First-principles data

Formula	Space group	Method	Result
Ge₃S₂Se	P3̄m1, #164	DFT-r2SCAN	unit cell volume (6 atoms) 122.8 Å³
Zn₄PtNi₃	P4/mmm, #123	DFT-r2SCAN	unit cell volume 98.16 Å³; number of formula units Z 1; volume per atom 12.27 Å³
HfAu₂BaSe₄	I222, #23	PET-OMAD-S (machine-learned potential)	unit cell volume (16 atoms) 436.9 Å³
Sn₂CdPbSe₃S	Cm, #8	DFT (LDA)	unit cell volume (16 atoms) 398.3 Å³